Simulation summary

Within r2SCAN+rVV10, I4/mcm W2B(101) on F-43m AlSb(110) is found to have a shortest distance across the interface of 2.11 Å and an interface dipole barrier of -0.00155 eV.
Within r2SCAN meta-GGA, AgGa2NaO4 in I-4, tetragonal is found to have an electron occupation of the 4d subshell per silver atom of 9.9, a band center ε_4d − E_VBM of occupied Ag states of -1.69 eV, an electron occupation of the 4s subshell per gallium atom of 0.5, a band center ε_4s − E_VBM of occupied Ga states of -6.20 eV, an electron occupation of the 4p subshell per gallium atom of 0.8 and a band center ε_4p − E_VBM of occupied Ga states of -3.95 eV.
The V_Al defect in aluminium tetraoxycarbide in Cmc21, orthorhombic (site 8b at 0.23 0.34 0.79) was studied in r2SCAN with HSE06 band edges (remark: further charges may be stable), where its number of unpaired electrons (q = +3) equals 0.00, its number of unpaired electrons (q = +2) equals 1, its number of unpaired electrons (q = +1) equals 0.00 and its number of unpaired electrons (q = -2) equals 1.
Sc5SnTe5 in C2/m was studied in r2SCAN meta-GGA, where its total magnetic moment per atom equals 0.00 μB/atom.
A (010)-oriented surface of As2BaO6 in C2/c, monoclinic (terminated by 2 O, with As beneath, from the bulk band edges) was studied in r2SCAN meta-GGA, where its surface ionization potential (IP) equals 8.30 eV.
Within r2SCAN+U, F6FeHHg in P1, triclinic is found to have an energy above the convex hull of 68 meV per atom, a mass density of 5.44 g/cm^3 and a SOC-corrected formation energy of -2.008 eV atom⁻¹.
Within r2SCAN+rVV10, LaPS4 in P21/m, monoclinic is found to have a V/N of 24.7 Å³ per atom.
The (110) surface of Ba3ZnON2 in P4/mmm (ending in Ba3ZnON2 over Ba3ZnON2, from the bulk band edges) was studied in r2SCAN meta-GGA, where its surface ionization potential (IP) equals 2.68 eV.
aluminium niobate in Pnc2, orthorhombic (+1.6% uniaxial strain along [100]) was studied in TM, where its E_strained − E_unstrained equals 2.357 meV per atom and its uniaxial normal stress (compression negative) equals 4.958 GPa.
Within r2SCAN meta-GGA, C2LiN4Yb in Pbcn, orthorhombic is found to have a ∂Eg/∂p of 3.2 meV/GPa, a calculated volume deformation potential of the band gap aV of -0.13 eV, a calculated volume deformation potential of the minimum direct band gap of -0.13 eV, a slope of ln(magnetic moment) vs. ln(volume) of 0.00 and a modulus of hydrostatic compression of 42.4 GPa.
rubidium thiobarbiturate in C2/m, monoclinic was studied in r2SCAN meta-GGA, where its m*h (5° off [10−1]) equals 1.4 m_0 and its m*h (6° off [101]) equals 1.8 m_0.
Within r2SCAN+rVV10, Cl5La2 in P21/m, monoclinic (at 600 K) is found to have a lattice thermal conductivity along the a axis within a single 100 nm grain of 0.75 W/(m·K), a b-axis lattice thermal conductivity of a single 100 nm grain of 1.5 W/(m·K) and a κL along c in a single 100 nm grain of 0.94 W/(m·K).
Within r2SCAN+rVV10 with HSE06 band edges, 1L GeSe in contact with Ru(0001) (remark: the sheet didn't stay whole; this method failed a lab check: a barrier's change between two contacts, against spectra) is found to have an electron Schottky barrier of 0.877 eV and a hole Schottky barrier of 0.993 eV.
BaPt in P63/mmc, hexagonal was studied in r2SCAN + SOC (remark: The undoped crystal's own electrons and holes change the coefficient by 10 μV/K or more up to 10²¹ per cm³ at 300 K, up to 10²¹ at 600 K and up to 10²¹ at 900 K, and the second set's often at heavier doping and lower temperature too. Those values, of which some even have their sign reversed, hang on the overlap, and on giving electrons and holes the same relaxation time. HSE06 gives these bands no gap), where its relaxation-time-normalized electrical conductivity of the undoped crystal at room temperature equals 91 ×10¹⁸ per Ω m s, its relaxation-time-normalized electrical conductivity of the undoped crystal at 600 K equals 98 ×10¹⁸ per Ω m s and its relaxation-time-normalized electrical conductivity of the undoped crystal at 900 K equals 110 ×10¹⁸ per Ω m s.
As14O24W in P1, triclinic was studied in HSE06 hybrid DFT, where its E_form equals -1.22 eV atom⁻¹.
Within r2SCAN+rVV10, amorphous 54.3ZrO<sub>2</sub>-30.9HfO<sub>2</sub>-6.4Lu<sub>2</sub>O<sub>3</sub>-8.5TiO<sub>2</sub> (mol%) (remark: a learned potential made the glass; this method failed its lab check; its conductivities tend to be low) is found to have a thermal conductivity at 100 K from Allen-Feldman theory of 0.431 W/(m·K), a thermal conductivity at 150 K from Allen-Feldman theory of 0.612 W/(m·K), a thermal conductivity at 200 K from Allen-Feldman theory of 0.745 W/(m·K), a thermal conductivity at 250 K from Allen-Feldman theory of 0.840 W/(m·K), a thermal conductivity at 400 K from Allen-Feldman theory of 0.990 W/(m·K) and a thermal conductivity at 500 K from Allen-Feldman theory of 1.04 W/(m·K).